1. PbZrO4 (Pnc2): r²SCAN total magnetic moment 0.00 μB per formula unit
2. silver copper aluminum sulfide AgCuAl2S4 (#82): r2SCAN+rVV10 magnetic moment 0.00 μB per formula unit
3. lead titanium tantalum oxide Pb2TiTaO6 (#123): PBE (remark: another spin order may be lower) magnetic moment 0.57 μB/formula unit
4. Na2La2Sb2O (I4/mmm): r²SCAN net magnetic moment per formula unit 0.00 μB
5. intermetallic Ce2Pd2Cd (#127): HSE06 (remark: other calculations of this phase find no net moment) magnetic moment 2.12 μB/formula unit
6. cadmium zinc sulfide Cd3ZnS4 (#215): r2SCANh magnetic moment per formula unit 0.00 μB
7. scandium cobalt silicide Sc3Co2Si3 (#63): r²SCAN (remark: the magnetic order is undecided) total spin moment per formula unit 0.00 μB
8. intermetallic Ni3Cu2 (#166): r²SCAN net magnetic moment 0.00 μB/formula unit